DFT results

- Au4CaMg2 (space group I4/mmm): r2SCAN volume per atom 19.6 Å³/atom